Simulation summary

K(110) on Sn-ended CaSnO3(010) (orthorhombic perovskite structure) by r2SCAN+rVV10 → film–substrate separation 1.56 Å
Mn-Co compound MnCo2 (space group P-3m1, trigonal) by r²SCAN → d(log moment)/d(log volume) 0.45, B 161 GPa
Y4Zr3O12 (yttrium zirconium oxide) (space group P1, triclinic) by r²SCAN → electronic part of the relative permittivity at the r²SCAN level 4.26
AlB2-type tantalum diboride by r2SCAN0 → ΔHf -0.74 eV/atom [measured: formation enthalpy -209.2 kJ/mol, or -0.7227 eV/atom (hexagonal, 298 K)]
InSbS2 (space group R-3m) by r2SCAN+rVV10 → density of states at the Fermi level 0.15 per eV per atom
Ti2TaMoPt4Al8 (space group Fmm2, orthorhombic) by HSE (remark: doubtful: it includes the strain energy of another functional's geometry) → mixing energy relative to TiMoPt2Al4 and TiTaPt2Al4 in the Pmm2 structure -2.411 meV atom⁻¹
CaLaCrTiO6 (space group Pc, monoclinic) by r2SCAN+U → 3d orbital population per Ti atom (occupied states) 1.9, band center ε_3d − E_VBM of occupied Ti states -4.07 eV, 2p orbital population per O atom (occupied states) 5.0, band center ε_2p − E_VBM of occupied O states -3.11 eV
CsLaCdSe3 (cesium lanthanum cadmium selenide) (space group Cmcm, orthorhombic) by r2SCAN+rVV10 → mean Bader charge on cesium atoms 0.81 e, mean Bader charge on lanthanum atoms 1.85 e, mean Bader charge on cadmium atoms 0.65 e, mean Bader charge on selenium atoms -1.10 e
Li3Y2US6 (lithium yttrium uranium sulfide) (space group C2/m, monoclinic) by r²SCAN → largest sphere-integrated spin magnetic moment 2.51 μB
WFe2ScN (tungsten iron scandium nitride) (space group P4/mmm, tetragonal) by GGA-PBEsol → bulk modulus B0 198 GPa
hexagonal BN(0001) covered by D03 LaMg3(111) by r2SCAN+rVV10 (remark: this method failed a lab check: work of separation) → ideal work of separation 0.43 J m⁻²
Rb3RhCl7 (space group P4/mbm) by r2SCAN+rVV10 → average volume per atom 28.4 Å³ per atom